Calculated properties

When Ca3SnSi2O9 (P21/c, monoclinic) is calculated with DFT (r2SCAN), the bulk modulus K is 119 GPa. When Ag2O3 (Fdd2, orthorhombic) is calculated with DFT (PBEsol), the bulk modulus K is 92 GPa. When MgNi2Sn (Fm-3m) is calculated with DFT (r2SCAN), the bulk modulus K is 130 GPa. When ZrOTe (P4/nmm, tetragonal) is calculated with r²SCAN+D4, the bulk modulus K is 51 GPa. We ran DFT (PBEsol) on HgZn2S3 (R3m, rhombohedral) and found that its bulk modulus K is 70 GPa. When FeRu2Ir9 (P4/mmm) is calculated with DFT (r2SCAN), the bulk modulus K is 345 GPa. When Zn2InPN4 (Pmn21, orthorhombic) is calculated with r²SCAN+rVV10, the bulk modulus K is 185 GPa. We ran DFT (r2SCAN) on Zn6SiCl16 (I-43m, cubic) and found that its bulk modulus K is 10 GPa.